Calculated properties

Ti2Ni5Pd [I4/mmm] by MACE-MPA-0 (machine-learned potential) → conventional cell volume (16 atoms) 198.4 Å³, volume per atom 12.40 Å³
CsKO2Cl [Cm] by DFT (r2SCAN) → conventional cell volume (10 atoms) 271.9 Å³, volume per atom 27.19 Å³
inverse Heusler Co2NiGa by r2SCAN-L → unit cell volume 182.6 Å³, number of formula units Z 4, volume per atom 11.41 Å³
tetragonal ScBi2O4Br [P4/mmm] by DFT (r2SCAN) → volume of the conventional unit cell (8 atoms) 131.7 Å³
tetragonal CsRh2As2 [I4/mmm] by DFT (PBE) → unit-cell volume (Z = 2) 245.2 Å³
trigonal In4Ga2P3Sb3 [P3m1] by DFT (PBEsol) → unit cell volume 334.6 Å³, number of formula units Z 1
hexagonal MnRu3 [P63/mmc] by DFT (PBEsol) → cell volume (8 atoms) 101.0 Å³
Cd4SeS3 [P-43m] by MACE-MPA-0 (machine-learned potential) → unit cell volume (8 atoms) 217.8 Å³, volume per atom 27.22 Å³
tetragonal HfTiGe2O8 [I-4] by DFT (PBEsol) → volume of the unit cell 236.2 Å³, number of formula units Z 2
AgZn4 [C2/m] by DFT (r2SCAN) → unit cell volume (10 atoms) 147.4 Å³
triclinic Al8C32AsN15H32Br24 [P1] by r2SCAN+D4 → conventional cell volume 1770 Å³, number of atoms in the cell 112
trigonal ordered HgAg2Cl2.5Br0.5 [P3m1] by PET-OMAD-S (machine-learned potential) → volume of the conventional unit cell 337.3 Å³, number of atoms in the cell 12